{"formula": "Sr6Y2Al4O15", "sg": "C2, No. 5", "case": "substitutional N on the O site (N_O), position 2a, x/a = 0, y/b = 0.5, z/c = 0", "xc": "HSE06 hybrid DFT", "(1+/0) CTL above the VBM [eV]": 1.39, "(1+/0) CTL below the CBM [eV]": 4.34, "(0/1-) CTL above the VBM [eV]": 2.21, "(0/1-) CTL below the CBM [eV]": 3.52}
{"formula": "HfMo3Mn8", "sg": "P3m1, No. 156", "xc": "r2SCAN meta-GGA", "EFG Vzz (Hf) [×10²¹ V/m²]": -7.40, "asymmetry parameter of the electric field gradient at Hf": 0.93, "size of the Hf NMR quadrupolar coupling CQ [MHz]": 603, "Hf NQR frequency ν_NQR (highest line) [MHz]": 117}
{"formula": "YZrPd6", "sg": "Fm-3m", "xc": "r2SCAN meta-GGA", "net magnetization [μB/atom]": 0.00}
{"formula": "Zn2GeSiN4", "sg": "P21", "xc": "r2SCAN meta-GGA", "ΔE(VB1–VB2) [eV]": 0.00}
{"formula": "C11H21NO4", "sg": "P21, No. 4", "xc": "r²SCAN+rVV10", "single-crystal elastic constant C46 [GPa]": -2.6}
{"formula": "Li3Al3SiO8", "sg": "R-3m, No. 166", "xc": "r2SCAN meta-GGA", "volume [Å^3/atom]": 8.4}
{"formula": "MgTi", "sg": "Cmme, No. 67", "xc": "r2SCAN meta-GGA", "volume [Å^3/atom]": 19.4}
{"formula": "Sr(OH)2·H2O", "sg": "Pmc21, No. 26", "xc": "r²SCAN+rVV10", "mean onsite force constant of the strontium atoms [N/m]": 126, "mean onsite force constant of the oxygen atoms [N/m]": 385, "mean onsite force constant of the hydrogen atoms [N/m]": 252}
{"formula": "AgGeF5", "sg": "C2/c, No. 15", "case": "conduction electrons", "xc": "r²SCAN + SOC", "maximum power factor divided by relaxation time at 300 K [×10¹⁰ W/(m K² s)]": 3.1, "maximum power factor divided by relaxation time at 600 K [×10¹⁰ W/(m K² s)]": 8.7, "maximum power factor divided by relaxation time at 900 K [×10¹⁰ W/(m K² s)]": 16}
{"formula": "β-Sr2SiO4", "case": "(010)-oriented surface, terminated by a half layer of Sr2O2, with Sr beneath, from the bulk band edges", "xc": "HSE06 hybrid DFT", "VBM depth below vacuum [eV]": 5.24}
{"formula": "Mn3Pt2", "sg": "P4/mmm, No. 123", "case": "uniaxially strained by -2% along [100]", "xc": "DFT (PBEsol)", "remark": "not the ground state; doubtful", "D(E) averaged from about 0.2 eV below to about 0.2 eV above EF [states/eV per atom]": 0.912, "spin polarization near EF [%]": 15.27, "largest on-site spin moment [μ_B]": 3.676, "total energy per atom referenced to zero strain [meV/atom]": 3.465, "uniaxial stress (tension positive) [GPa]": -2.932}
{"formula": "ferropseudobrookite (FeTi2O5)", "case": "(023)-oriented surface, O-terminated, with O, O and O beneath", "xc": "r²SCAN+U", "occupied surface-state energy relative to the VBM [eV]": 0.29, "empty surface state depth below EC [eV]": 0.23, "direction-averaged surface stress (tensile positive) [N/m]": 1.9}
{"formula": "RbCdRuCl6", "sg": "C2, No. 5", "xc": "r²SCAN+rVV10", "NN Ru–Cl separation [Å]": 2.36, "NN Cd–Cl separation [Å]": 2.60, "NN Rb–Cl separation [Å]": 3.18}
{"formula": "CsCrGeSeS3", "sg": "R-3, No. 148", "xc": "r2SCAN meta-GGA", "net magnetization [μB/atom]": 0.00}
{"formula": "RhIrS3", "sg": "Pca21, No. 29", "case": "(010)-oriented surface", "xc": "r²SCAN+rVV10", "E_surf [J m⁻²]": 1.10}
{"formula": "GaAlS3", "sg": "Pnma", "xc": "r2SCAN meta-GGA", "average partial charge on gallium by Bader partitioning [e]": 1.32, "average partial charge on aluminum by Bader partitioning [e]": 2.36, "average partial charge on sulfur by Bader partitioning [e]": -1.23}